{"formula": "Ti5Pt3Si8", "sg": "#6", "xc": "rev-vdW-DF2", "cell volume V [Å³]": 240.7, "number of atoms in the cell": 16, "volume per atom [Å³]": 15.04}
{"formula": "K2ZrCu2S4", "sg": "C2/m", "xc": "PET-OMat-S (machine-learned potential)", "unit cell volume [Å³]": 378.3, "number of atoms in the cell": 18}
{"formula": "molybdenum sesquisulfide", "sg": "#11", "xc": "r²SCAN+D3", "cell volume V [Å³]": 163.6, "number of formula units Z": 2, "volume per atom [Å³]": 16.36}
{"formula": "KBiTe", "sg": "#129", "xc": "r²SCAN+rVV10", "unit cell volume (6 atoms) [Å³]": 221.8, "volume per atom [Å³]": 36.97}
{"formula": "Bi5AlTiSi5O21", "sg": "P1", "xc": "B3LYP", "unit-cell volume (Z = 1) [Å³]": 453.8}
{"formula": "Rb3VSe4", "sg": "#62", "xc": "r²SCAN+rVV10", "unit cell volume (Z = 4) [Å³]": 1058}
{"formula": "iron diantimonide", "sg": "#58", "xc": "PBE", "cell volume (6 atoms) [Å³]": 124.3}
{"formula": "Rb3Ag3Sb2", "sg": "#166", "xc": "r²SCAN+SOC", "volume of the unit cell (hexagonal axes) [Å³]": 814.6, "number of formula units Z": 3}
{"formula": "Hf2Zr7TiZn10", "sg": "#107", "xc": "PBEsol", "volume of the conventional unit cell [Å³]": 698.1, "number of formula units Z": 2}
{"formula": "CsSc2S3", "sg": "#164", "xc": "r2SCAN", "unit-cell volume (6 atoms) [Å³]": 137.5}
{"formula": "La3CuO5", "sg": "#12", "xc": "r2SCAN", "unit cell volume (Z = 4) [Å³]": 647.3}
{"formula": "Ra2Ba2O(O2)3", "sg": "#12", "xc": "r²SCAN+rVV10", "unit cell volume [Å³]": 399.5, "number of atoms in the cell": 22}
{"formula": "sodium tantalate", "sg": "#161", "xc": "SevenNet-l3i5 (machine-learned potential)", "cell volume (hexagonal axes) [Å³]": 367.1, "number of formula units Z": 6}
{"formula": "MgCd2ZnSe4", "sg": "#6", "xc": "PBEsol", "cell volume (8 atoms) [Å³]": 209.5, "volume per atom [Å³]": 26.19}
{"formula": "Gd4CrOS6", "sg": "#9", "xc": "r2SCAN", "cell volume [Å³]": 958.1, "number of formula units Z": 4}
{"formula": "TlAsSe2", "sg": "#14", "xc": "RPBE", "remark": "it relaxed far from the starting structure", "volume of the unit cell (Z = 16) [Å³]": 2652}
{"formula": "scandium(III) sulfide", "sg": "#12", "xc": "SevenNet-0+D3(BJ) (machine-learned potential)", "unit-cell volume (20 atoms) [Å³]": 407.8}
{"formula": "CsNaLiAs", "sg": "#160", "xc": "PET-OMAD-S+D3(BJ) (machine-learned potential)", "volume of the unit cell (hexagonal axes) [Å³]": 349.2, "number of atoms in the cell": 12}
{"formula": "TaSiC2", "sg": "P-4m2", "xc": "optB88-vdW", "unit cell volume [Å³]": 49.93, "number of formula units Z": 1}
{"formula": "Li4GeV2SiO10", "sg": "#115", "xc": "r²SCAN+U", "conventional cell volume [Å³]": 185.0, "number of formula units Z": 1}
{"formula": "CdZnSbAs", "sg": "P212121", "xc": "r2SCAN", "unit cell volume [Å³]": 386.6, "number of formula units Z": 4}
{"formula": "MgCd5Se2Te4", "sg": "P3m1", "xc": "GAM", "volume of the unit cell [Å³]": 428.2, "number of formula units Z": 1, "volume per atom [Å³]": 35.68}
{"formula": "SnCSi2Te8", "sg": "#156", "xc": "rev-vdW-DF2", "cell volume V [Å³]": 685.0, "number of atoms in the cell": 12, "volume per atom [Å³]": 57.08}
{"formula": "sulfur", "sg": "#152", "xc": "PET-MAD-S 1.6 (machine-learned potential)", "remark": "doubtful: it relaxed to a cell whose proportions differ from the given one's by over 8%", "unit cell volume [Å³]": 82.88, "number of atoms in the cell": 3, "volume per atom [Å³]": 27.63}
{"formula": "CaMgAgZn", "sg": "#216", "xc": "r2SCAN", "volume of the unit cell (Z = 4) [Å³]": 339.4, "volume per atom [Å³]": 21.21}
{"formula": "ZrCoGe", "sg": "Pnma", "xc": "r2SCAN", "unit cell volume [Å³]": 187.3, "number of atoms in the cell": 12}
{"formula": "Ba6HfO8", "sg": "Fm-3m", "xc": "HSE06", "cell volume V (Z = 4) [Å³]": 1239}
{"formula": "ZrSeS", "sg": "#74", "xc": "LDA", "conventional cell volume [Å³]": 560.2, "number of atoms in the cell": 24}
{"formula": "NiCuIn2", "sg": "P2/m", "xc": "PBEsol", "volume of the unit cell (12 atoms) [Å³]": 208.0}
{"formula": "MnFeGa2", "sg": "P4/mmm", "xc": "r²SCAN+rVV10", "unit-cell volume (4 atoms) [Å³]": 53.04}
{"formula": "CuRh2Al4", "sg": "#65", "xc": "r2SCAN", "volume of the unit cell (Z = 2) [Å³]": 202.6}
{"formula": "B2 cobalt aluminide", "xc": "PET-MAD-S 1.6 (machine-learned potential)", "volume of the conventional unit cell [Å³]": 22.44, "number of formula units Z": 1}